1. Ru3Cu2Al5 (P4/mmm): HISS volume of the conventional unit cell 131.3 Å³, number of atoms in the cell 10
2. C12H12O6P2 (P21/c): r2SCAN+rVV10 volume of the conventional unit cell (64 atoms) 586.9 Å³
3. BaSr2BiN (P4/mmm): r2SCAN+rVV10 volume of the conventional unit cell (Z = 1) 150.2 Å³
4. LiHgSBr (Pmma): DFT (PBE) volume of the conventional unit cell 435.0 Å³, number of formula units Z 4
5. TiTaW2 intermetallic (Cmm2): DFT (r2SCAN) volume of the conventional unit cell (Z = 2) 132.4 Å³
6. PbAu7TcSb7F48 (P1): r2SCAN+rVV10 volume of the conventional unit cell (64 atoms) 958.1 Å³
7. CuAu-I ordered InGaAs2: DFT (PBEsol) volume of the conventional unit cell 101.6 Å³, number of atoms in the cell 4
8. NiAlW2O8 (P1): r2SCAN+U volume of the conventional unit cell (Z = 2) 247.9 Å³, volume per atom 10.33 Å³
9. ruthenium rhodium gallium germanide (RuRhGaGe) (F-43m): DFT (r2SCAN) volume of the conventional unit cell 218.2 Å³, number of formula units Z 4, volume per atom 13.64 Å³
10. NaSbP2Se6 (R3): DFT (r2SCAN) volume of the conventional unit cell (hexagonal axes, 30 atoms) 832.2 Å³, volume per atom 27.74 Å³
11. AlSiP3 (Pnma): DFT (r2SCAN) volume of the conventional unit cell 356.0 Å³, number of atoms in the cell 20
12. LiInRuH6 (P312): DFT (r2SCAN) volume of the conventional unit cell 88.96 Å³, number of atoms in the cell 9
13. Cd4Zn4S3Te5 (P3m1): DFT (PBEsol) volume of the conventional unit cell (16 atoms) 439.7 Å³
14. SrAg2Au intermetallic (R3m): MACE-MPA-0 (machine-learned potential) volume of the conventional unit cell (hexagonal axes) 304.5 Å³, number of formula units Z 3
15. Sc3Ni2Ag intermetallic (P4/mmm): DFT (r2SCAN) volume of the conventional unit cell 102.3 Å³, number of formula units Z 1, volume per atom 17.04 Å³
16. gallium aluminum phosphide (GaAlP2) (P3m1): DFT (LDA) volume of the conventional unit cell 79.22 Å³, number of formula units Z 1